{"formula": "ZnCd3O4", "sg": "Pmn2_1", "xc": "r²SCAN", "total spin moment per formula unit [μB]": 0.00}
{"formula": "SnPt6Co", "sg": "P4/mmm", "xc": "LDA", "remark": "another spin order may be lower", "total magnetic moment per formula unit [μB]": 3.26}
{"formula": "HoSI", "sg": "Pmmn", "xc": "LDA (VWN)", "remark": "other calculations of this phase find no net moment", "total magnetic moment [μB/formula unit]": 4.00}
{"formula": "NpAg2I8", "sg": "C2/m", "xc": "r2SCAN+rVV10", "total spin moment per formula unit [μB]": 0.00}
{"formula": "TaTi3N5", "sg": "Cmmm", "xc": "r²SCAN", "magnetic moment [μB per formula unit]": 0.00}
{"formula": "In6NiCoPd4", "sg": "I4/mmm", "xc": "GGA-PBEsol", "remark": "another spin order may be lower", "total magnetic moment per formula unit [μB]": 0.78}
{"formula": "VSi2", "sg": "I4/mmm", "xc": "GGA-PBEsol", "total spin moment per formula unit [μB]": 0.00}
{"formula": "InHg2Se3I", "sg": "C2/m", "xc": "r2SCAN+rVV10", "magnetic moment [μB/formula unit]": 0.00}
{"formula": "AgAlSnSe4", "sg": "I-4", "xc": "r2SCAN+rVV10", "total spin moment [μB per formula unit]": 0.00}
{"formula": "Ba2CuAuO4", "sg": "P4/mmm", "xc": "r²SCAN", "remark": "doubtful", "total magnetic moment [μB/formula unit]": 0.55}
{"formula": "LaFeGe2", "sg": "P-1", "xc": "r²SCAN", "net magnetic moment [μB per formula unit]": 0.00}
{"formula": "Li4Cr2Sn3V3O16", "sg": "P1", "xc": "r2SCAN+U", "total spin moment per formula unit [μB]": 1.00}
{"formula": "La2Li2AsI5", "sg": "Cmmm", "xc": "r2SCAN+rVV10", "magnetic moment [μB/formula unit]": 0.00}
{"formula": "Fe2NaCsO4", "sg": "Pma2", "xc": "GGA-PBE", "total spin moment [μB per formula unit]": 0.00}
{"formula": "isoferroplatinum (Pt3Fe)", "xc": "WC", "remark": "not the ground state", "magnetic moment [μB/formula unit]": 4.32}
{"formula": "In2BiSe", "sg": "I41/amd", "xc": "r2SCAN+rVV10", "magnetic moment per formula unit [μB]": 0.00}
{"formula": "MnNi", "sg": "Amm2", "xc": "GGA-PBEsol", "magnetic moment [μB/formula unit]": 0.00}
{"formula": "cubic Mo4GaS8", "xc": "rVV10", "magnetic moment [μB per formula unit]": 1.00}
{"formula": "Al2InLu2", "sg": "P4/mbm", "xc": "r²SCAN", "total spin moment per formula unit [μB]": 0.00}
{"formula": "ICl", "sg": "Aem2", "xc": "r2SCAN+rVV10", "magnetic moment per formula unit [μB]": 0.00}
{"formula": "Rh3Cr", "sg": "Pm-3m", "xc": "GGA-PBEsol", "remark": "other calculations of this phase find no net moment", "total magnetic moment per formula unit [μB]": 1.15}
{"formula": "Pd2Co5", "sg": "C2/m", "xc": "PBEsol+SOC", "remark": "another spin order may be lower", "magnetic moment [μB/formula unit]": 9.20}
{"formula": "HgCe", "sg": "Pm-3m", "xc": "r²SCAN", "remark": "other calculations of this phase find no net moment", "net moment per formula unit [μB]": 1.49}
{"formula": "Ti3CS", "sg": "Cmcm", "xc": "r²SCAN", "magnetic moment per formula unit [μB]": 0.00}
{"formula": "V2RbBr8", "sg": "P-1", "xc": "r2SCAN+U+rVV10", "total magnetic moment per formula unit [μB]": 3.00}
{"formula": "Ni2EuLaO6", "sg": "P4/mmm", "xc": "r²SCAN", "remark": "another spin order may be lower", "total spin moment per formula unit [μB]": 7.97}
{"formula": "CuLaLi2", "sg": "F-43m", "xc": "GGA-PBEsol", "magnetic moment per formula unit [μB]": 0.00}
{"formula": "TlAuTe", "sg": "Pmma", "xc": "r2SCAN+rVV10", "magnetic moment per formula unit [μB]": 0.00}
{"formula": "La27As26I", "sg": "Pm-3m", "xc": "r2SCAN+rVV10", "total magnetic moment [μB per formula unit]": 0.00}
{"formula": "Hf2BaN3", "sg": "P6_3/mmc", "xc": "r²SCAN", "net moment per formula unit [μB]": 0.00}
{"formula": "La2RaO4", "sg": "Pnma", "xc": "r²SCAN", "net moment [μB/formula unit]": 0.00}
{"formula": "WFe4Sr5O15", "sg": "C2/m", "xc": "r2SCAN+U", "magnetic moment [μB/formula unit]": 8.0}